DFT results

r2SCAN+rVV10 predicts that Y8Sb4AsSe3 (space group No. 166) has a Re(ε) at 633 nm of 7.3 and an ε″(633 nm) of 6.2. r²SCAN predicts that Ca3Pt3In (space group Cmcm) has a reflectivity for light of wavelength 450 nm of 41 %, a reflectivity for light of wavelength 550 nm of 46 %, a reflectivity for light of wavelength 633 nm of 51 % and a reflectivity for light of wavelength 650 nm of 52 %. r2SCAN+rVV10 gives a film of niobium phosphide (101) [I41md] on calcium magnesium nitride (0001) [P-3m1] (remark: this method failed a lab check: work of separation) an ideal work of separation (W_sep) of 1.43 J m⁻². r2SCAN+rVV10 gives LiTlThSe3 (space group Cmcm) a number of electrons in occupied 6s states per Tl atom of 1.9, a VBM-referenced center of mass of the occupied Tl 6s partial DOS of -4.06 eV, a number of electrons in occupied 6p states per Tl atom of 0.9, a number of electrons in occupied 6d states per Th atom of 2.3, a number of electrons in occupied 5f states per Th atom of 0.6 and a VBM-referenced center of mass of the occupied Th 5f partial DOS of -1.06 eV. r²SCAN predicts that Ba6Sr3Ir (space group No. 63) has an E_above_hull of 26 meV/atom, an atomization energy per atom of 2.58 eV/atom, a volumetric mass density of 3.71 g/cc and a DFT+SOC formation energy of -0.090 eV/atom. r²SCAN predicts that LaSc2Se4 (space group Cmcm) has a DOS at the Fermi level of 0.38 per eV per atom. r2SCAN+rVV10 gives Ag2HgSiTe4 (space group No. 121) a root-mean-square displacement of Ag along one axis at 298 K of 0.197 Å, a root-mean-square displacement of Hg along one axis at 298 K of 0.190 Å, a root-mean-square displacement of Si along one axis at 298 K of 0.114 Å and a root-mean-square displacement of Te along one axis at 298 K of 0.143 Å. r²SCAN gives Sr2BiAlS5 (space group No. 36) a principal component of the electric field gradient at the bismuth site of -20.7 ×10²¹ V/m², an EFG asymmetry parameter η at the Bi site of 0.19, an unsigned quadrupole coupling constant (QCC) of Bi of 211 MHz, a highest nuclear quadrupole resonance frequency of bismuth of 35.1 MHz, a principal component of the electric field gradient at the aluminum site of -1.39 ×10²¹ V/m² and an EFG asymmetry parameter η at the Al site of 0.42. r2SCAN shifted to the HSE06 gap predicts that GdS2 (space group No. 14) has a calculated absorption onset energy minus bandgap of 1.17 eV, an optical absorption edge at 10 μm⁻¹ (direct transitions only) of 2.47 eV, a direct-transition absorption coefficient α(589 nm) of 0.048 per μm and a maximum theoretical PV efficiency for a 0.5-micrometer-thick absorber (direct absorption only) of 6.8 %. r2SCAN+U gives AgCoInF6 (space group No. 163) a Co magnetic moment of 2.65 μB. GGA-PBEsol predicts that pyrochlore Bi2Sn2O7 has a V/N of 14 Å3/atom. r²SCAN gives MgMnB4 (space group No. 55) a net magnetization of 0.0 Bohr magnetons per atom.